AFQMC on the volume (with the RPA's size correction and r2SCAN's curve) gives perovskite YGaO3 (Pnma) a bulk modulus from auxiliary-field quantum Monte Carlo of 198 GPa and a V_AFQMC of 10.98 Å³ per atom.